First-principles data

r2SCAN gives Ca5P8 (space group C2/m) a unit cell volume (Z = 2) of 585.0 Å³.
PBEsol gives SnSi3 (space group P3m1) a unit-cell volume of 93.01 Å³ and a number of formula units Z of 1.
r2SCAN+rVV10 predicts that C4H10O3S (space group P21/c) has a unit-cell volume of 605.5 Å³ and a number of atoms in the cell of 72.
TM predicts that SnGe2SiO8 (space group Immm) has a volume of the unit cell of 235.3 Å³ and a number of formula units Z of 2.
r2SCAN-L gives CaCuO2 (space group P4/mmm) a unit-cell volume (4 atoms) of 46.93 Å³.
MACE-MPA-0 (machine-learned potential) gives FeNi5Pt8In2 (space group Fmmm) a cell volume of 932.9 Å³ and a number of formula units Z of 4.
SevenNet-0 (machine-learned potential) predicts that Pb4ZnS4Se (space group R3m) has a unit cell volume (hexagonal axes, Z = 3) of 970.3 Å³ and a volume per atom of 32.34 Å³.
MACE-MPA-0+D3(BJ) (machine-learned potential) predicts that SnGeSi2O8 (space group Imm2) has a unit cell volume of 226.5 Å³ and a number of formula units Z of 2.
HSE06 gives SSe2 (space group P41212) a unit cell volume (Z = 4) of 323.3 Å³ and a volume per atom of 26.95 Å³.
r2SCAN gives ordered Ta0.5Nb0.5C (space group Pmmn) a unit-cell volume of 89.66 Å³ and a number of atoms in the cell of 8.
r2SCAN gives Ca11ZrC24 (space group P-1) a unit cell volume (72 atoms) of 1117 Å³.
r2SCAN+rVV10 gives CaLa2Bi9 (space group P4/mmm) a unit-cell volume of 367.2 Å³ and a number of formula units Z of 1.